When MgMn3Te4 (I-42m) is calculated with r²SCAN+rVV10, the lead of parallel spins over the best other order is -224 meV per magnetic atom.